orthorhombic MnTaZr [Imma] by SevenNet-0 (machine-learned potential) (remark: doubtful: it relaxed to a cell whose proportions differ from the given one's by over 8%) → volume of the conventional unit cell (12 atoms) 206.9 Å³
tetragonal PbSrSe₂ [P4/mmm] by PET-OMat-S (machine-learned potential) → volume of the conventional unit cell (Z = 1) 122.6 Å³